Calculated properties

We ran r2SCAN on K<sub>2</sub>ZnSb(SH)S<sub>3</sub> (space group P-1, triclinic) (remark: without LO-TO splitting) and found that its maximum zone-center phonon frequency (no LO-TO splitting) is 2651 cm^-1.
We ran rVV10 on Pb<sub>2</sub>GeBr<sub>6</sub> (space group R-3m, rhombohedral) (remark: without LO-TO splitting) and found that its maximum zone-center phonon frequency (no LO-TO splitting) is 170 cm^-1.
When In<sub>2</sub>CoNiSb<sub>2</sub> (space group R3m, rhombohedral) (-0.5% biaxial strain in the (10-10) plane) is calculated with r2SCAN, the c-axis length is 21.31 Å, the ρ<sub>calc</sub> is 8.375 g/cc, the ⟨d<sub>NN</sub>⟩ is 2.649 Å, the minimum distance from Co to its nearest neighbors is 2.631 Å, the first-shell Co bond distance (max.) is 2.674 Å and the relative change in the (10-10) interplanar spacing is 0.477 %.
We ran r2SCAN+rVV10 on Cs<sub>3</sub>BaCa<sub>2</sub>Cl<sub>9</sub> (space group P-3m1, trigonal) and found that its theoretical smallest direct gap is 5.83 eV.
We ran r2SCAN+rVV10 with HSE06 band edges on Cl on O's site in CaBr2·6H2O (space group P321) (site 3e at 0.3 0 0, in the growth that favours it most) and found that its E<sub>form</sub> at the VBM (q = +1) is 1.25 eV, its E<sub>form</sub> at the VBM (q = 0) is 4.13 eV and its E<sub>form</sub> at the VBM (q = -1) is 5.23 eV.
When LiCu<sub>4</sub>Mg<sub>5</sub>(SO<sub>4</sub>)<sub>5</sub>F<sub>5</sub> (space group P-1, triclinic) is calculated with r2SCAN, the hole polaron level above the VBM is 2.73 eV and the self-trapped hole (STH) binding energy is 1.40 eV.
When In<sub>0.5</sub>Al<sub>0.4375</sub>Ga<sub>0.0625</sub>As/GaSb<sub>0.9375</sub>As<sub>0.0625</sub> on a (001) InP substrate is calculated with HSE06+SOC, the conduction band offset (GaSb0.9375As0.0625 relative to In0.5Al0.4375Ga0.0625As) is 0.444 eV, the valence band offset (In0.5Al0.4375Ga0.0625As relative to GaSb0.9375As0.0625) is -1.06 eV, the theoretical energy gap of In<sub>0.5</sub>Al<sub>0.4375</sub>Ga<sub>0.0625</sub>As is 1.30 eV and the theoretical energy gap of GaSb0.9375As0.0625 is 0.688 eV.
When ordered In<sub>0.6</sub>Al<sub>0.4</sub>Sb<sub>0.4</sub>As<sub>0.6</sub> (space group R3m, rhombohedral) (-2% uniaxial strain along [1-100]) is calculated with r2SCAN+D3(BJ)-ATM, the strain energy per atom is 2.738 meV/atom and the uniaxial tensile stress (negative in compression) is -1.538 GPa.